First-principles data

Within r2SCAN+U, monoclinic V<sub>2</sub>CuO<sub>6</sub> in No. 6 (element: Cu) is found to have a main component V<sub>zz</sub> of the copper EFG tensor of 21.70 10²¹ V/m², a Cu quadrupolar asymmetry parameter η<sub>Q</sub> of 0.02, a C<sub>Q</sub>(⁶³Cu) of 115.43 MHz and a ν<sub>NQR</sub>(⁶³Cu) of 57.72 MHz.

Within r2SCAN+rVV10, monoclinic LaBr<sub>4</sub>O<sub>4</sub>Cl in No. 7 is found to have a lowest zone-center optical phonon frequency of 40 cm⁻¹ and a top of the phonon spectrum at Γ with the LO–TO correction applied of 800 cm⁻¹.

Within r²SCAN, Y2BiSc3O9 in P63cm is found to have a modulus of rigidity of 69 GPa and a Young's modulus (Y) of 179 GPa.

Within GGA-PBE, GaAlO3 in R3c is found to have an E<sub>f</sub> of -2.38 eV per atom.